Calculations on B2 NiGa with BEEF-vdW yield a unit cell volume (2 atoms) of 25.32 Å³ and a volume per atom of 12.66 Å³.

Calculations on MnFe2O6 [P312, No. 149] with r²SCAN+U yield a unit cell volume (Z = 1) of 85.68 Å³.

Calculations on CoNiP2 [P4/mmm] with MACE-MPA-0 (machine-learned potential) yield a unit cell volume (Z = 1) of 45.79 Å³.

Calculations on anti-Ruddlesden-Popper Sr4P2O [I4/mmm, No. 139] with r²SCAN+rVV10 yield a unit cell volume (Z = 2) of 365.1 Å³.

With r2SCAN, we obtain for SrCoF6 [R-3, No. 148] a unit cell volume (hexagonal axes, 24 atoms) of 328.3 Å³ and a volume per atom of 13.68 Å³.

Calculations on W2MoO9 [P4/mmm, No. 123] with PBE yield a unit cell volume of 168.5 Å³ and a number of atoms in the cell of 12.

Calculations on Li3SiS [R-3m, No. 166] with r2SCAN yield a unit cell volume (hexagonal axes, 30 atoms) of 475.8 Å³ and a volume per atom of 15.86 Å³.

With PBEsol, we obtain for skutterudite cobalt triarsenide a unit cell volume (Z = 8) of 541.8 Å³.

With BEEF-vdW, we obtain for ScPtGa [P63/mmc] a unit cell volume of 105.0 Å³ and a number of formula units Z of 2.

Calculations on Ca2Al2SiGeO8F2 [C2, No. 5] with SevenNet-l3i5 (machine-learned potential) yield a unit cell volume of 367.8 Å³ and a number of formula units Z of 2.

With r2SCAN, we obtain for V4W3Re5 [P4/mmm] a unit cell volume of 173.3 Å³ and a number of formula units Z of 1.

Calculations on Hg2ZnS2Se [Imm2, No. 44] with PBEsol yield a unit cell volume (12 atoms) of 291.8 Å³.

Calculations on Ba3Mg4Cu11 [P-3m1, No. 164] with r2SCAN yield a unit cell volume (18 atoms) of 423.0 Å³ and a volume per atom of 23.50 Å³.

With PBEsol, we obtain for LaGa6 [Pm-3m, No. 221] a unit cell volume (Z = 1) of 196.4 Å³.

With SevenNet-0 (machine-learned potential), we obtain for CuAgSi4As6 [Cm] a unit cell volume of 528.1 Å³ and a number of atoms in the cell of 24.

With r2SCAN, we obtain for Sb2Se3 [P21/m] a unit cell volume of 297.7 Å³ and a number of atoms in the cell of 10.

With r2SCAN, we obtain for Mg2AuAl3 [Cmcm, No. 63] a unit cell volume (Z = 4) of 428.2 Å³.

With PBEsol, we obtain for CaZnSeTe [R3m, No. 160] a unit cell volume (hexagonal axes, 12 atoms) of 293.4 Å³.

With PBE, we obtain for SbCuS2 [P3m1] a unit cell volume of 85.38 Å³ and a number of atoms in the cell of 4.

Calculations on cubic zirconia with SevenNet-l3i5 (machine-learned potential) yield a unit cell volume (12 atoms) of 136.5 Å³ and a volume per atom of 11.38 Å³.

Calculations on β-tin-type indium antimonide [I-4m2, No. 119] with SevenNet-0 (machine-learned potential) yield a unit cell volume of 114.4 Å³ and a number of atoms in the cell of 4.

With PBEsol, we obtain for Zr3NiIrPdAl3 [P-6, No. 174] a unit cell volume (Z = 1) of 150.1 Å³.

With HSE06, we obtain for GaAl4PSb4 [R3m, No. 160] a unit cell volume (hexagonal axes) of 821.2 Å³, a number of formula units Z of 3 and a volume per atom of 27.37 Å³.

Calculations on magnesium gallium selenide (MgGa2Se4) [P-42m, No. 111] with HSE06 yield a unit cell volume of 179.0 Å³ and a number of atoms in the cell of 7.

Calculations on Ag2BrCl [P4/mmm, No. 123] with PBE yield a unit cell volume of 94.03 Å³ and a number of formula units Z of 1.

Calculations on yttrium fluoroselenide (YSeF) [P63mc, No. 186] with PBEsol+D3(BJ) yield a unit cell volume (6 atoms) of 119.1 Å³.

Calculations on HfZrVTe6 [Cm, No. 8] with rVV10 yield a unit cell volume (18 atoms) of 537.8 Å³.

With r2SCAN, we obtain for La2FeAlO6 [P4/mmm] (remark: doubtful) a unit cell volume (10 atoms) of 114.1 Å³.

With PET-OMat-S (machine-learned potential), we obtain for Sr3Mo2O9 [R-3c, No. 167] a unit cell volume (hexagonal axes, Z = 6) of 1152 Å³.

Calculations on Zr4WGe3 [P-31m] with r2SCAN yield a unit cell volume (16 atoms) of 299.8 Å³.

Calculations on ScCo3B2 [P6/mmm] with MACE-MPA-0 (machine-learned potential) yield a unit cell volume of 60.84 Å³, a number of atoms in the cell of 6 and a volume per atom of 10.14 Å³.

Calculations on C15H11MnN12 [P-1] with r²SCAN+rVV10 yield a unit cell volume of 816.7 Å³ and a number of formula units Z of 2.